## LuVO4 (P2/c)
DFT-LDA results
relative energy E_rel (reference: I41/amd structure): 38.88 meV/atom